First-principles data

formula, space group, method, equilibrium crystal shape (ECS) flatness, area-weighted mean surface energy from the Wulff construction [J/m²]
K3SbSe3S, "R3c, no. 161", r²SCAN+rVV10, 1, 0.35